Computed values

rhombohedral CoPt2Sc4 (space group R-3m) / r2SCAN meta-GGA / 3d-projected local density of states at the Fermi level per eV per scandium atom 0.38 / 3d-projected local density of states at the Fermi level per eV per cobalt atom 0.18 / 5d-projected local density of states at the Fermi level per eV per platinum atom 0.067
orthorhombic As3BiPd4 (space group Imm2) / r2SCAN meta-GGA / 4d-projected local density of states at the Fermi level per eV per palladium atom 0.29 / 6s-projected local density of states at the Fermi level per eV per bismuth atom 0.029 / 6p-projected local density of states at the Fermi level per eV per bismuth atom 0.32 / 4s-projected local density of states at the Fermi level per eV per arsenic atom 0.075 / 4p-projected local density of states at the Fermi level per eV per arsenic atom 0.48
orthorhombic Se5Y2 (space group Cmcm) / r²SCAN+rVV10 / 4d-projected local density of states at the Fermi level per eV per yttrium atom 0.025 / 4p-projected local density of states at the Fermi level per eV per selenium atom 0.17
tetragonal CoZn (space group P4/nmm) / r2SCAN meta-GGA / 3d-projected local density of states at the Fermi level per eV per cobalt atom 0.92 / 3d-projected local density of states at the Fermi level per eV per zinc atom 0.010
rhombohedral PS2Ti2 (space group R-3m) / r²SCAN+rVV10 / 3d-projected local density of states at the Fermi level per eV per titanium atom 0.90 / 3p-projected local density of states at the Fermi level per eV per phosphorus atom 0.10 / 3p-projected local density of states at the Fermi level per eV per sulfur atom 0.20
tetragonal AsCoOSm (space group P4/nmm) / r2SCAN meta-GGA / 5d-projected local density of states at the Fermi level per eV per samarium atom 0.097 / 3d-projected local density of states at the Fermi level per eV per cobalt atom 0.49 / 4s-projected local density of states at the Fermi level per eV per arsenic atom 0.006 / 4p-projected local density of states at the Fermi level per eV per arsenic atom 0.26 / 2p-projected local density of states at the Fermi level per eV per oxygen atom 0.028
Ru3Ga2Ge (space group Cmmm) / r2SCAN meta-GGA / 4d-projected local density of states at the Fermi level per eV per ruthenium atom 1.19 / 4s-projected local density of states at the Fermi level per eV per gallium atom 0.034 / 4p-projected local density of states at the Fermi level per eV per gallium atom 0.11 / 4s-projected local density of states at the Fermi level per eV per germanium atom 0.033 / 4p-projected local density of states at the Fermi level per eV per germanium atom 0.11
orthorhombic NiZn6 (space group Cmcm) / r2SCAN meta-GGA / 3d-projected local density of states at the Fermi level per eV per nickel atom 0.37 / 3d-projected local density of states at the Fermi level per eV per zinc atom 0.006
rhombohedral AuPZr2 (space group R-3m) / r2SCAN meta-GGA / 4d-projected local density of states at the Fermi level per eV per zirconium atom 0.63 / 5d-projected local density of states at the Fermi level per eV per gold atom 0.095 / 3p-projected local density of states at the Fermi level per eV per phosphorus atom 0.041
orthorhombic Ba2Ga5Ni3 (space group Ibam) / r2SCAN meta-GGA / 5d-projected local density of states at the Fermi level per eV per barium atom 0.48 / 3d-projected local density of states at the Fermi level per eV per nickel atom 0.60 / 4s-projected local density of states at the Fermi level per eV per gallium atom 0.049 / 4p-projected local density of states at the Fermi level per eV per gallium atom 0.43
SrYSn6 (space group P4/mmm) / r2SCAN meta-GGA / 4d-projected local density of states at the Fermi level per eV per strontium atom 0.21 / 4d-projected local density of states at the Fermi level per eV per yttrium atom 0.47 / 5s-projected local density of states at the Fermi level per eV per tin atom 0.062 / 5p-projected local density of states at the Fermi level per eV per tin atom 0.33
Co3PdGa4 (space group Pmmm) / r2SCAN meta-GGA / 3d-projected local density of states at the Fermi level per eV per cobalt atom 0.42 / 4d-projected local density of states at the Fermi level per eV per palladium atom 0.13 / 4s-projected local density of states at the Fermi level per eV per gallium atom 0.025 / 4p-projected local density of states at the Fermi level per eV per gallium atom 0.13
tetragonal Al7Ba2Mg (space group P-4m2) / r2SCAN meta-GGA / 5d-projected local density of states at the Fermi level per eV per barium atom 0.27 / 3p-projected local density of states at the Fermi level per eV per aluminum atom 0.20
monoclinic LaS4SrY2 (space group P2/m) / r2SCAN meta-GGA / 4d-projected local density of states at the Fermi level per eV per strontium atom 0.31 / 5d-projected local density of states at the Fermi level per eV per lanthanum atom 0.82 / 4f-projected local density of states at the Fermi level per eV per lanthanum atom 0.21 / 4d-projected local density of states at the Fermi level per eV per yttrium atom 0.75 / 3p-projected local density of states at the Fermi level per eV per sulfur atom 0.062
ScZn17Al (space group R3m) / r2SCAN meta-GGA / 3d-projected local density of states at the Fermi level per eV per scandium atom 0.62 / 3d-projected local density of states at the Fermi level per eV per zinc atom 0.006 / 3p-projected local density of states at the Fermi level per eV per aluminum atom 0.35
Ti4MnRh5 (space group P4/mmm) / r2SCAN meta-GGA / 3d-projected local density of states at the Fermi level per eV per titanium atom 1.13 / 3d-projected local density of states at the Fermi level per eV per manganese atom 0.15 / 4d-projected local density of states at the Fermi level per eV per rhodium atom 0.59
monoclinic CoPtSb6 (space group C2/m) / r²SCAN+rVV10 / 3d-projected local density of states at the Fermi level per eV per cobalt atom 0.72 / 5d-projected local density of states at the Fermi level per eV per platinum atom 0.33 / 5s-projected local density of states at the Fermi level per eV per antimony atom 0.088 / 5p-projected local density of states at the Fermi level per eV per antimony atom 0.26
tetragonal HfNiTi2 (space group P4/mmm) / r2SCAN meta-GGA / 5d-projected local density of states at the Fermi level per eV per hafnium atom 0.49 / 3d-projected local density of states at the Fermi level per eV per titanium atom 1.10 / 3d-projected local density of states at the Fermi level per eV per nickel atom 0.55
tetragonal AsPScZr (space group P4/mmm) / r2SCAN meta-GGA / 3d-projected local density of states at the Fermi level per eV per scandium atom 0.42 / 4d-projected local density of states at the Fermi level per eV per zirconium atom 0.67 / 4s-projected local density of states at the Fermi level per eV per arsenic atom 0.004 / 4p-projected local density of states at the Fermi level per eV per arsenic atom 0.086 / 3p-projected local density of states at the Fermi level per eV per phosphorus atom 0.11
trigonal Au4Mg3Y2 (space group P-3m1) / r2SCAN meta-GGA / 4d-projected local density of states at the Fermi level per eV per yttrium atom 1.09 / 5d-projected local density of states at the Fermi level per eV per gold atom 0.063
tetragonal GaMn3Ti4 (space group P4/mmm) / r2SCAN meta-GGA / 3d-projected local density of states at the Fermi level per eV per titanium atom 0.47 / 3d-projected local density of states at the Fermi level per eV per manganese atom 0.48 / 4s-projected local density of states at the Fermi level per eV per gallium atom 0.006 / 4p-projected local density of states at the Fermi level per eV per gallium atom 0.15
tetragonal Mg2SrY (space group P4/mmm) / r2SCAN meta-GGA / 4d-projected local density of states at the Fermi level per eV per strontium atom 0.96 / 4d-projected local density of states at the Fermi level per eV per yttrium atom 1.20
tetragonal Ga3Ir4V (space group I4/mmm) / r2SCAN meta-GGA / 3d-projected local density of states at the Fermi level per eV per vanadium atom 0.94 / 5d-projected local density of states at the Fermi level per eV per iridium atom 0.12 / 4s-projected local density of states at the Fermi level per eV per gallium atom 0.016 / 4p-projected local density of states at the Fermi level per eV per gallium atom 0.047
orthorhombic BCo3La (space group Imma) / r2SCAN meta-GGA / 5d-projected local density of states at the Fermi level per eV per lanthanum atom 0.51 / 4f-projected local density of states at the Fermi level per eV per lanthanum atom 0.064 / 3d-projected local density of states at the Fermi level per eV per cobalt atom 0.62 / 2p-projected local density of states at the Fermi level per eV per boron atom 0.30